DFT results

Calculations on the (Sc_{Hf}–Ta_{Hf}) defect complex in polar orthorhombic HfO₂ in Pca2₁ with HSE06 hybrid DFT (remark: some electrons of Sc_Hf–Ta_Hf(-8) may be the host's own; Sc_Hf–Ta_Hf(-8) may not be converged; some electrons of Ta_Hf(-5) may be the host's own; Ta_Hf(-5) may not be converged) yield a pair binding energy for n-type limit, EF = Ec (isolated defects minus complex) of -0.38 eV.
With HSE06 hybrid DFT, we obtain for the (Ca_{Zr}–Sc_{Zr}) defect complex in monoclinic ZrO₂ (remark: the host may rearrange around Ca_Zr–Sc_Zr(0); the host may rearrange around Ca_Zr(0); the host may rearrange around Sc_Zr(+1)) a pair binding energy for Fermi level at the host's own trapped hole's level (isolated defects minus complex) of 0.68 eV.